## Ba2FeSbS5 [Pnma], at 600 K
r2SCAN+rVV10 results
median free path (heat carriers): 14 nm
median speed (heat carriers): 2.0 km/s
median lifetime (heat carriers): 6.7 ps

## C13H16FNO [P21]
r2SCAN+rVV10 results
electron mass (along a): 2.5 m_e
electron mass (along b): 17 m_e

## FeNiAl2 [P4/mmm]
r2SCAN meta-GGA results
interband ε2 (0.5 eV): 66
interband ε2 (0.75 eV): 77
interband ε2 (1 eV): 35
interband ε2 (1.25 eV): 36
interband ε2 (1.5 eV): 31
interband ε2 (2 eV): 16

## AuPd2In [P4/mmm]
r2SCAN meta-GGA results
resistivity times mean free path, ρλ (in the basal plane): 28.56 10⁻¹⁶ Ω m²
resistivity times mean free path, ρλ (along c): 18.70 10⁻¹⁶ Ω m²